TbIrGe (space group Pnma, no. 62), 193Ir Mössbauer spectrum by r2SCAN → isomer shift at Ir nuclei with respect to a metallic Ir absorber 0.01 mm/s
Hf2IrAu (space group P4/mmm), 193Ir Mössbauer spectrum by r2SCAN → isomer shift at Ir nuclei with respect to a metallic Ir absorber 1.52 mm/s
IrBr₃Cl (space group Cc, no. 9), 193Ir Mössbauer spectrum by r2SCAN+rVV10 → isomer shift at Ir nuclei with respect to a metallic Ir absorber -1.09 mm/s
TiMnIr₂ (space group Fm-3m, no. 225), 193Ir Mössbauer spectrum by r2SCAN → isomer shift at Ir nuclei with respect to a metallic Ir absorber 0.53 mm/s, iridium quadrupole splitting Δ 0.00 mm/s
SrIr3Zn2 (space group P6/mmm), 193Ir Mössbauer spectrum by r2SCAN → isomer shift at Ir nuclei with respect to a metallic Ir absorber 0.46 mm/s
Ti₄Ir₂N (space group Fd-3m, no. 227), 193Ir Mössbauer spectrum by r2SCAN → isomer shift at Ir nuclei with respect to a metallic Ir absorber 1.99 mm/s
CaIrZnAl (space group C2/m, no. 12), 193Ir Mössbauer spectrum by r2SCAN → isomer shift at Ir nuclei with respect to a metallic Ir absorber 1.29 mm/s
SrCaIr₂Si₂ (space group P4mm, no. 99), 193Ir Mössbauer spectrum by r2SCAN → isomer shift at Ir nuclei with respect to a metallic Ir absorber -0.05 mm/s
LuIrGe (space group Pnma), 193Ir Mössbauer spectrum by r2SCAN → isomer shift at Ir nuclei with respect to a metallic Ir absorber -0.02 mm/s